Calculated properties

| formula | symmetry | functional | Curie–Weiss temperature [K] |
|---|---|---|---|
| ZnMnTeO6 | P-31c, no. 163 | r2SCAN+U | -12 |
| Rb2MoF7 | Pmn21 | r2SCAN+U | -0.15 |